MoS₃SeW in P6̄m2 was studied in r2SCAN+rVV10, where its bulk modulus equals 57 GPa.

Within PET-OMAD-S (machine-learned potential), P₂ScY₂Zr in Immm is found to have a bulk modulus of 91 GPa.

MoNi₃Te₄ in P4̄3m was studied in r2SCAN meta-GGA, where its bulk modulus equals 46 GPa.

GaLa₂MgN in P4/mmm was studied in SevenNet-l3i5 (machine-learned potential), where its bulk modulus equals 68 GPa.